| Compound | Symmetry | Method | Result |
|---|---|---|---|
| VRh | No. 65 | r²SCAN | rms vibrational amplitude of vanadium along a single axis at T = 0 K 0.041 Å; rms vibrational amplitude of rhodium along a single axis at T = 0 K 0.033 Å |
| Rb2Tl2PdO6 | No. 12 | r²SCAN | rms vibrational amplitude of rubidium along a single axis at T = 0 K 0.050 Å; rms vibrational amplitude of thallium along a single axis at T = 0 K 0.032 Å; rms vibrational amplitude of palladium along a single axis at T = 0 K 0.031 Å; rms vibrational amplitude of oxygen along a single axis at T = 0 K 0.057 Å |
| MnScInS4 | No. 74 | r²SCAN | rms vibrational amplitude of manganese along a single axis at T = 0 K 0.054 Å; rms vibrational amplitude of scandium along a single axis at T = 0 K 0.049 Å; rms vibrational amplitude of indium along a single axis at T = 0 K 0.040 Å; rms vibrational amplitude of sulfur along a single axis at T = 0 K 0.053 Å |
| CsZn4P3 | P4/mmm | r²SCAN | rms vibrational amplitude of cesium along a single axis at T = 0 K 0.048 Å; rms vibrational amplitude of zinc along a single axis at T = 0 K 0.051 Å; rms vibrational amplitude of phosphorus along a single axis at T = 0 K 0.052 Å |